compound & space group & functional & result \\
\hline
Ag2CuAlO4 & P2/m & r2SCAN+U & nearest neighbours (Al–O) 1.90 Å; nearest neighbours (Cu–O) 1.99 Å; nearest neighbours (Ag–O) 2.08 Å \\
Ca₂MnPuO₆ & R3̄, No. 148 & r2SCAN+U & nearest neighbours (Mn–O) 1.93 Å; nearest neighbours (Pu–O) 2.20 Å; nearest neighbours (Ca–O) 2.34 Å \\
LaRhSb₂ & P4/nmm, No. 129 & r2SCAN+rVV10 & nearest neighbours (Rh–Sb) 2.63 Å; nearest neighbours (Sb–Sb) 3.11 Å; nearest neighbours (La–Sb) 3.32 Å \\
Cs₂KMnF₆ & I4/mmm, No. 139 & r2SCAN+U & nearest neighbours (Mn–F) 1.87 Å; nearest neighbours (K–F) 2.56 Å; nearest neighbours (Cs–F) 3.15 Å \\
Rb₄KU₃O₁₂ & Im3̄m, No. 229 & r2SCAN & nearest neighbours (U–O) 1.87 Å; nearest neighbours (K–O) 2.55 Å; nearest neighbours (Rb–O) 3.13 Å \\
PtCuAu₂ & R3m, No. 160 & r2SCAN & nearest neighbours (Pt–Cu) 2.60 Å; nearest neighbours (Cu–Au) 2.67 Å; nearest neighbours (Au–Au) 2.81 Å \\
KNaVO₃ & C2/c, No. 15 & r2SCAN+U & nearest neighbours (V–O) 1.71 Å; nearest neighbours (Na–O) 2.29 Å; nearest neighbours (K–O) 2.75 Å \\
Ag₂Cd(CO₃)₂ & R3̄, No. 148 & r2SCAN & nearest neighbours (C–O) 1.29 Å; nearest neighbours (Cd–O) 2.29 Å; nearest neighbours (Ag–O) 2.38 Å \\
RbAgHgCl₄ & P2₁/m, No. 11 & r2SCAN+rVV10 & nearest neighbours (Hg–Cl) 2.40 Å; nearest neighbours (Ag–Cl) 2.65 Å; nearest neighbours (Rb–Cl) 3.23 Å \\
Zr2Ti2Zn & C2/c & r2SCAN & nearest neighbours (Ti–Ti) 2.69 Å; nearest neighbours (Ti–Zn) 2.79 Å; nearest neighbours (Zr–Ti) 2.92 Å \\
SrLaAu & Cmcm, No. 63 & r2SCAN & nearest neighbours (La–Au) 3.07 Å; nearest neighbours (Sr–Au) 3.35 Å \\
VO(SO₄)·H₂O & P2₁2₁2₁, No. 19 & r2SCAN+U & nearest neighbours (H–O) 0.98 Å; nearest neighbours (S–O) 1.46 Å; nearest neighbours (V–O) 1.64 Å \\
Sb₁₆Se₃ & R3̄m, No. 166 & r2SCAN+rVV10 & nearest neighbours (Sb–Se) 2.85 Å; nearest neighbours (Sb–Sb) 2.90 Å \\
Au₂ZnSn₂ & P2₁/m, No. 11 & r2SCAN & nearest neighbours (Zn–Zn) 2.61 Å; nearest neighbours (Au–Zn) 2.64 Å; nearest neighbours (Au–Sn) 2.81 Å \\
Sn₄BiSbTe₂ & P2/m, No. 10 & r2SCAN+rVV10 & nearest neighbours (Sn–Sb) 3.06 Å; nearest neighbours (Sn–Bi) 3.09 Å; nearest neighbours (Sn–Te) 3.13 Å \\
BaMn₂(P₂O₇)₂ & P1̄, No. 2 & r2SCAN+U & nearest neighbours (P–O) 1.48 Å; nearest neighbours (Mn–O) 1.92 Å; nearest neighbours (Ba–O) 2.76 Å \\
InGaAl₂Cl₈ & P3̄m1, No. 164 & r2SCAN+rVV10 & nearest neighbours (Al–Cl) 2.12 Å; nearest neighbours (Ga–Cl) 2.99 Å; nearest neighbours (In–Cl) 3.24 Å \\
La₆ZnSb₂ & P6̄2m, No. 189 & r2SCAN+rVV10 & nearest neighbours (La–Zn) 3.08 Å; nearest neighbours (La–Sb) 3.35 Å \\
LuCoGa₅ & P4/mmm, No. 123 & r2SCAN & nearest neighbours (Co–Ga) 2.43 Å; nearest neighbours (Ga–Ga) 2.55 Å; nearest neighbours (Lu–Ga) 2.92 Å \\
Tl₂TbBiS₄ & P2/m, No. 10 & r2SCAN+rVV10 & nearest neighbours (Tb–S) 2.76 Å; nearest neighbours (Bi–S) 2.82 Å; nearest neighbours (Tl–S) 3.17 Å \\
Sc₈As₄Se₃ & C2/m, No. 12 & r2SCAN & nearest neighbours (Sc–As) 2.65 Å; nearest neighbours (Sc–Se) 2.71 Å \\
HfNiGa₂ & Cmcm, No. 63 & r2SCAN & nearest neighbours (Ni–Ga) 2.42 Å; nearest neighbours (Hf–Ni) 2.68 Å \\
LiEuGaF6 & P-31c & r2SCAN & nearest neighbours (Ga–F) 1.89 Å; nearest neighbours (Li–F) 2.01 Å; nearest neighbours (Eu–F) 2.45 Å \\
CeCr(BO₃)₂ & R3̄, No. 148 & r2SCAN+U & nearest neighbours (B–O) 1.38 Å; nearest neighbours (Cr–O) 1.99 Å; nearest neighbours (Ce–O) 2.44 Å \\